Simulation summary

bcc gold
functional: AM05
unit cell volume (2 atoms): 34.52 Å³
volume per atom: 17.26 Å³

Be2CdZn2S5 [R3m]
functional: HSE06 hybrid DFT
unit cell volume (hexagonal axes, Z = 3): 558.6 Å³

L11 PtCu [R-3m]
functional: EAM (force field)
volume of the conventional unit cell (hexagonal axes): 76.86 Å³
number of formula units Z: 3

Ga4NP3 [R3m]
functional: DFT (PBEsol)
cell volume (hexagonal axes, Z = 3): 428.9 Å³